cubic In1 Pd4 Sb12 in Im-3, No. 204 by r2SCAN+rVV10 → reflectance trough wavelength 540 nm, reflectance at the dip 56 %
Sr2Zn3Ge in Fmmm by r²SCAN → reflectance trough wavelength 440 nm, reflectance at the dip 29 %
tetragonal Ge1 Rh4 Sc3 in P4/mmm, No. 123 by r²SCAN → reflectance trough wavelength 510 nm, reflectance at the dip 37 %
cubic Cu3 O12 Pd4 Sr1 in Im-3, No. 204 by r2SCAN+U → reflectance trough wavelength 740 nm, reflectance at the dip 38 %
Ba2Sr3InAl5 in P-6m2 by r²SCAN → reflectance trough wavelength 480 nm, reflectance at the dip 45 %
tetragonal Fe2 Ni1 V1 in P4/mmm, No. 123 by r²SCAN → reflectance trough wavelength 420 nm, reflectance at the dip 59 %
Ca2InBi3 in C2/c by r2SCAN+rVV10 → reflectance trough wavelength 400 nm, reflectance at the dip 50 %
rhombohedral C1 Np1 in R-3m, No. 166 by r²SCAN → reflectance trough wavelength 410 nm, reflectance at the dip 32 %
monoclinic Pd3 Pt1 Zr4 in Pm, No. 6 by r²SCAN → reflectance trough wavelength 410 nm, reflectance at the dip 38 %
Cu3Ga in Pm-3m by r²SCAN → reflectance trough wavelength 600 nm, reflectance at the dip 64 %
hexagonal Ga3 Pd2 Y1 in P6/mmm, No. 191 by r²SCAN → reflectance trough wavelength 440 nm, reflectance at the dip 38 %
tetragonal Nb4 O6 Sr1 in P4/mmm, No. 123 by r²SCAN → reflectance trough wavelength 460 nm, reflectance at the dip 29 %
rhombohedral Bi6 In12 Mg1 in R-3m, No. 166 by r2SCAN+rVV10 → reflectance trough wavelength 390 nm, reflectance at the dip 73 %
tetragonal Cu1 Hf1 Pt6 in P4/mmm, No. 123 by r²SCAN → reflectance trough wavelength 700 nm, reflectance at the dip 53 %
tetragonal Ga1 Hf1 Pd1 Ru1 in I-4m2, No. 119 by r²SCAN → reflectance trough wavelength 470 nm, reflectance at the dip 45 %
tetragonal Ni2 Sc2 Zr1 in P4/mbm, No. 127 by r²SCAN → reflectance trough wavelength 480 nm, reflectance at the dip 49 %
hexagonal Au1 Bi1 C2 Ti4 in P-6m2, No. 187 by r²SCAN → reflectance trough wavelength 480 nm, reflectance at the dip 42 %
LaPtGeO in P4/nmm by r²SCAN → reflectance trough wavelength 720 nm, reflectance at the dip 27 %
tetragonal Co8 Mo1 in I4/mmm, No. 139 by r²SCAN → reflectance trough wavelength 520 nm, reflectance at the dip 60 %
tetragonal Cu1 Ni4 Sc5 in P4/mmm, No. 123 by r²SCAN → reflectance trough wavelength 560 nm, reflectance at the dip 31 %
orthorhombic In6 Mg5 Y1 in Immm, No. 71 by r²SCAN → reflectance trough wavelength 600 nm, reflectance at the dip 70 %
tetragonal Cu2 Sn1 Ti1 in P4/mmm, No. 123 by r²SCAN → reflectance trough wavelength 540 nm, reflectance at the dip 39 %
hexagonal N1 Pd1 Ti2 in P63/mmc, No. 194 by r²SCAN → reflectance trough wavelength 510 nm, reflectance at the dip 45 %
CeSi2 in I41/amd by r²SCAN → reflectance trough wavelength 510 nm, reflectance at the dip 51 %
orthorhombic Ag1 Bi3 O6 in Cmc21, No. 36 by r²SCAN → reflectance trough wavelength 550 nm, reflectance at the dip 16 %
hexagonal Ge1 Pt1 Sr1 in P-6m2, No. 187 by r²SCAN → reflectance trough wavelength 400 nm, reflectance at the dip 33 %
SrCa2LaPd in P4/mmm by r²SCAN → reflectance trough wavelength 580 nm, reflectance at the dip 56 %
BaAg3Ga in Imma by r²SCAN → reflectance trough wavelength 700 nm, reflectance at the dip 57 %
tetragonal Ga4 La2 Mg1 Pt3 in P-4m2, No. 115 by r²SCAN → reflectance trough wavelength 390 nm, reflectance at the dip 37 %
HfOsGe in P-62m by r²SCAN → reflectance trough wavelength 650 nm, reflectance at the dip 39 %
cubic Al1 Ba1 Cu1 in P213, No. 198 by r²SCAN → reflectance trough wavelength 410 nm, reflectance at the dip 42 %
tetragonal C1 Ga1 La1 Y2 in P4/mmm, No. 123 by r²SCAN → reflectance trough wavelength 400 nm, reflectance at the dip 42 %